Computed values

## C₂₈H₂₂N₂Nd₂O₁₈ (P-1, no. 2)
r2SCAN+rVV10 results
mean N Bader volume: 11.8 Å^3
mean H Bader volume: 4.5 Å^3
mean Nd Bader volume: 15.6 Å^3
mean C Bader volume: 9.2 Å^3
mean O Bader volume: 15.7 Å^3